vdW-DF-cx run on LaBiCu2O2Te2 (P4mm) (remark: doubtful: it includes the strain energy of another functional's geometry) finished: energy of formation = -1.29 eV/atom